First-principles data

Compound & Symmetry & Case & Theory & Result \\
\hline
NaZr$_2$(AsO$_4$)$_3$ & R$\bar{3}$c, no. 167 & at 300 K & r²SCAN & cubic forces at classical thermal displacements percent of harmonic 15 \\
Sn$_6$As$_2$Te$_3$Se & C2/m, no. 12 & - & r2SCAN+rVV10 & volume 27.7 Å³ per atom \\
ScSbSe$_3$ & Cc, no. 9 & - & LDA & computed band gap 0.40 eV \\
strontium lanthanum palladium antimonide (SrLaPd$_2$Sb$_2$) & P$\bar{3}$m1, no. 164 & - & r²SCAN & density of states within about 0.2 eV of the Fermi level 0.281 states/eV per atom \\
Y3AuAl3Sn2 & P-62m & - & r²SCAN & mean interband ε2 from 800 to 2500 nm 26 \\
intermetallic V$_2$FeRu$_3$ & P4/mmm, no. 123 & - & r²SCAN & elastic constant (C11) 386 GPa; elastic constant (C12) 188 GPa; elastic constant (C13) 176 GPa; elastic constant (C33) 371 GPa; elastic constant (C44) 112 GPa; elastic constant (C66) 124 GPa \\
barium strontium silver phosphide (BaSrAg$_2$P$_2$) & P$\bar{3}$m1, no. 164 & - & r2SCAN+rVV10 & highest phonon frequency 288 cm-1; highest longitudinal phonon frequency at gamma 271 cm-1; mean phonon frequency 138 cm-1; Debye temperature of the mean phonon frequency 265 K; widest phonon gap 10 cm-1; zero point energy 25.7 meV/atom \\
InGaAsP & R3m, no. 160 & - & r²SCAN & volume 24.6 Å³ per atom \\